With DFT (r2SCAN), we obtain for Ni5Ir3 in Cmmm a calculated band gap of 0.0 eV.
Calculations on a-Si₂₆.₃Ti₇O₆₆.₇ with r2SCAN+rVV10 (remark: a learned potential made the glass) yield a mass density (ρ) of 2.419 g/cm³, a modulus of elasticity in tension of 60.822 GPa, a mean number of nearest neighbours around a cation of 4.080, an average bond length d_avg of 1.667 angstrom and a formation energy per atom (E_form) of -3.013 eV atom⁻¹.